First-principles data

Within r²SCAN, Zr5Ga2C3 in #166 is found to have an E_hull of 16 meV atom⁻¹, an atomisation energy per atom of 6.58 eV/atom, a DOS(EF) of 0.26 per eV per atom, a band value of the electronic specific heat coefficient of 6.2 mJ/(mol K²) and a D_calc of 6.46 g/cc.